First-principles data

InN; rSCAN; unit cell volume (4 atoms) 62.33 Å³
Hg3Ag3P2 (Pmmm); SevenNet-0 (machine-learned potential); unit cell volume (8 atoms) 213.8 Å³; volume per atom 26.73 Å³
La3Rh2ZnGa2 (Imm2); PET-OMat-S (machine-learned potential); unit-cell volume 755.7 Å³; number of atoms in the cell 32
YIn7 (Fm-3m); r2SCAN; cell volume V (Z = 4) 822.7 Å³; volume per atom 25.71 Å³
In5Sb3Se3 (Pmm2); r2SCAN; unit cell volume (Z = 1) 377.2 Å³; volume per atom 34.29 Å³
InSbS2 (R3m); r2SCAN+rVV10; conventional cell volume (hexagonal axes) 307.2 Å³; number of formula units Z 3
Fe4Co (I4/m); EAM (force field); cell volume V 115.7 Å³; number of formula units Z 2
EuVO4 (I41/amd); HSE06+D3; volume of the conventional unit cell (Z = 4) 325.4 Å³
Cs4KLiGa2F12 (R-3m); r2SCAN; cell volume V (hexagonal axes) 1054 Å³; number of formula units Z 3; volume per atom 17.56 Å³
CoRu3Ni4 (P4/mmm); PBEsol; volume of the conventional unit cell 92.69 Å³; number of formula units Z 1; volume per atom 11.59 Å³
ZnIn2S2Se2 (C2); HSE06; cell volume (14 atoms) 366.3 Å³
zircon (ZrSiO4); HSE06; unit cell volume 261.4 Å³; number of formula units Z 4; volume per atom 10.89 Å³